Computed values

formula  symmetry  functional  result
LiPd$_6$Be$_5$  Immm  r²SCAN  interband ε2 (3 eV) 11; interband ε2 (5 eV) 4.9
Sr2MgPt3Al4  P-4m2  r²SCAN  interband ε2 (3 eV) 4.9; interband ε2 (5 eV) 6.4
Sr2RhZn3Ga4  P-4m2  r²SCAN  interband ε2 (3 eV) 11; interband ε2 (5 eV) 5.8
Hf$_2$Ti$_4$TaNb$_2$  P-1  r²SCAN  interband ε2 (3 eV) 19; interband ε2 (5 eV) 9.3
ScHf$_3$As$_4$  I4/mmm  r²SCAN  interband ε2 (3 eV) 9.6; interband ε2 (5 eV) 11
LuPdGa  Pnma  r²SCAN  interband ε2 (3 eV) 9.2; interband ε2 (5 eV) 7.6
WFe5  F-43m  r²SCAN  interband ε2 (3 eV) 22; interband ε2 (5 eV) 10
Cu$_6$Zn$_2$Al  C2/m  r²SCAN  interband ε2 (0.5 eV) 57; interband ε2 (0.75 eV) 24; interband ε2 (1 eV) 15; interband ε2 (1.25 eV) 8.0; interband ε2 (1.5 eV) 5.0; interband ε2 (2 eV) 5.2
Sr2IrGa6  P-3m1  r²SCAN  interband ε2 (0.5 eV) 71; interband ε2 (0.75 eV) 53; interband ε2 (1 eV) 49; interband ε2 (1.25 eV) 49; interband ε2 (1.5 eV) 38; interband ε2 (2 eV) 19
TiV$_3$N$_4$  Pm-3m  r²SCAN  interband ε2 (3 eV) 7.9; interband ε2 (5 eV) 8.1
TaFeRu$_2$  P4/mmm  r²SCAN  interband ε2 (3 eV) 27; interband ε2 (5 eV) 15
CaIrSn$_3$  I4mm  r²SCAN  interband ε2 (0.5 eV) 52; interband ε2 (0.75 eV) 29; interband ε2 (1 eV) 30; interband ε2 (1.25 eV) 54; interband ε2 (1.5 eV) 25; interband ε2 (2 eV) 18
La$_5$B$_2$O$_2$N$_4$  C2/m  r²SCAN  interband ε2 (3 eV) 3.0; interband ε2 (5 eV) 4.4
La$_4$CTe$_2$S  P2/m  r2SCAN+rVV10  interband ε2 (0.5 eV) 21; interband ε2 (0.75 eV) 14; interband ε2 (1 eV) 11; interband ε2 (1.25 eV) 8.6; interband ε2 (1.5 eV) 7.0; interband ε2 (2 eV) 3.7
CaCo$_2$Si$_2$N  I4/mmm  r²SCAN  interband ε2 (3 eV) 10; interband ε2 (5 eV) 4.4
Zr$_2$Te$_3$  C2/m  r2SCAN+rVV10  interband ε2 (3 eV) 7.8; interband ε2 (5 eV) 9.6